Compound; Space group; Theory; Mean Bader charge on hafnium atoms [e]; Mean Bader charge on titanium atoms [e]; Mean Bader charge on nitrogen atoms [e]
ordered Hf₀.₅Ti₀.₅N; P6₃/mmc, no. 194; r2SCAN meta-GGA; 2.20; 1.59; -1.89